{"formula": "MnGeO3", "sg": "Pbca", "xc": "r2SCAN+rVV10", "atomisation energy per atom [eV per atom]": 5.14}
{"formula": "beta-N₄Si₃", "case": "hafnium–oxygen complex (Hf(Si)–Oᵢ)", "xc": "HSE06", "remark": "shallow levels aren't counted", "most positive stable net charge [e]": 0, "lower limit of the stable charge-state range [e]": -2}
{"formula": "cubic Ag₃La₃Sb₄", "sg": "No. 220", "xc": "PET-OMat-S (machine-learned potential)", "isotropic aggregate V_P [km s⁻¹]": 3.789, "transverse elastic wave velocity in the polycrystal [km s⁻¹]": 2.109, "elastic Debye temperature θ_D [K]": 233.3}
{"formula": "tetragonal FNaSrTe", "sg": "No. 129", "xc": "r2SCAN", "E_f [eV per atom]": -2.5}
{"formula": "monoclinic Br₈HgNp₂", "sg": "No. 12", "xc": "r2SCAN+rVV10 shifted to the HSE06 gap", "theoretical absorption onset energy minus bandgap [eV]": 0.01, "direct optical absorption onset E_onset at 10 μm⁻¹ [eV]": 1.14, "direct absorption coefficient at 589 nm [per μm]": 14, "theoretical maximum power conversion efficiency of a 0.5 μm thick solar cell from direct absorption [%]": 27.3}
{"formula": "orthorhombic CrDy₃S₆", "sg": "No. 58", "xc": "HSE06", "remark": "4f levels left out", "theoretical smallest direct band-gap energy E_g,dir [eV]": 1.21}
{"formula": "monoclinic Al₃InSr₂", "sg": "No. 8", "xc": "r2SCAN", "principal EFG component V_zz at the In site [×10²¹ V/m²]": 3.60, "In quadrupolar asymmetry parameter η_Q": 0.38, "absolute value of the nuclear quadrupole coupling constant of indium [MHz]": 67.2, "highest ν_NQR(In) [MHz]": 11.1}
{"formula": "h-InMnO₃", "sg": "No. 185", "xc": "r2SCAN+U", "E_f [eV per atom]": -2.0}
{"formula": "orthorhombic Cr₆Ge₆Sc", "sg": "No. 38", "xc": "r2SCAN", "electronic density of states at the Fermi level N(E_F) [per eV per atom]": 0.29}
{"formula": "orthorhombic BaS₅Sn₂", "sg": "No. 56", "xc": "r2SCAN and r2SCAN+rVV10", "static k value": 12}
{"formula": "monoclinic C₇H₄F₂Se", "sg": "No. 11", "xc": "rVV10", "lowest optical phonon frequency at Γ (imaginary shown as negative) [cm^-1]": 22.60}
{"formula": "tetragonal AuPd₂Sn", "sg": "No. 123", "xc": "HSEsol", "remark": "doubtful: it relaxed to a cell whose proportions differ from the given one's by over 8%; without LO-TO splitting", "ω_max(Γ) [cm^-1]": 181}
{"formula": "monoclinic AuC₈CuN₆", "sg": "No. 8", "xc": "LDA", "theoretical energy gap [eV]": 2.8}
{"formula": "tetragonal B₂InRh₅Zr₂", "sg": "No. 127", "xc": "r2SCAN", "principal EFG component V_zz at the Zr site [×10²¹ V/m²]": -2.94, "Zr quadrupolar asymmetry parameter η_Q": 0.42, "absolute value of the nuclear quadrupole coupling constant of zirconium [MHz]": 12.5, "highest ν_NQR(Zr) [MHz]": 3.64, "principal EFG component V_zz at the In site [×10²¹ V/m²]": 4.90, "In quadrupolar asymmetry parameter η_Q": 0.00}
{"formula": "Hf2ZrIrAu2Ga3", "sg": "Amm2", "xc": "r2SCAN", "principal EFG component V_zz at the Hf site [×10²¹ V/m²]": -11.6, "absolute value of the nuclear quadrupole coupling constant of hafnium [MHz]": 943, "highest ν_NQR(Hf) [MHz]": 201, "principal EFG component V_zz at the Zr site [×10²¹ V/m²]": -5.05, "Zr quadrupolar asymmetry parameter η_Q": 0.40}
{"formula": "monoclinic Bi₂CuMnO₆", "sg": "No. 12", "xc": "r2SCAN+U", "energy above the convex hull [meV per atom]": 74, "mass density [g/cm^3]": 8.65, "spin-orbit-corrected formation energy per atom [eV per atom]": -1.263}
{"formula": "4H-Ag", "case": "calculated at 300 K", "xc": "r2SCAN", "median phonon MFP for thermal transport [nm]": 4.7, "median speed of heat-carrying phonons [km s⁻¹]": 1.6, "median lifetime of heat-carrying phonons [ps]": 2.4}
{"formula": "rhombohedral HfPdS₆Ti₂", "sg": "No. 148", "xc": "r2SCAN", "incompressibility [GPa]": 67}
{"formula": "hexagonal AlLa₃S₇Zn (0001) surface", "sg": "No. 173", "case": "terminated by S (out of 4 S), with 3 La beneath, from the bulk band edges", "xc": "r2SCAN", "conduction band minimum below the vacuum level [eV]": 2.5}
{"formula": "tetragonal HfNiPdZn", "sg": "No. 119", "xc": "r2SCAN", "unscreened Drude plasma frequency ħω_p [eV]": 2.39, "smallest principal value of unscreened ħω_p [eV]": 1.84, "lowest-energy plasmon [eV]": 13.73, "absorptance averaged over the solar spectrum in the opaque limit [%]": 45, "visible light transmittance of a 10 nm film [%]": 22, "hyperbolic window width [eV]": 0.00}
{"formula": "orthorhombic AgGaS₂", "case": "missing sulfur atom (v(S)), position 4a, x/a = 0.1, y/b = 0.14, z/c = 0.61", "xc": "r2SCAN with HSE06 band edges", "no. of unpaired e⁻ (charge +2)": 0.00, "no. of unpaired e⁻ (charge 0)": 0.00, "no. of unpaired e⁻ (charge -1)": 1, "no. of unpaired e⁻ (charge -2)": 0.00}
{"formula": "tetragonal Hg₂Se₇Zn₅", "sg": "No. 119", "xc": "r2SCAN", "E_f [eV per atom]": -0.7}
{"formula": "CaAg2GeS4", "sg": "I222", "xc": "r2SCAN", "energy above the convex hull [meV per atom]": 33, "E_coh [eV per atom]": 3.76, "mass density [g/cm^3]": 4.33}
{"formula": "Zr4AgAu3", "sg": "P4mm", "xc": "r2SCAN", "G [GPa]": 58.2, "E-modulus [GPa]": 152, "Poisson's coefficient ν": 0.31, "mass density [g/cm^3]": 11.1, "hydrostatic bulk modulus [GPa]": 132, "universal anisotropy factor A_U": 0.54}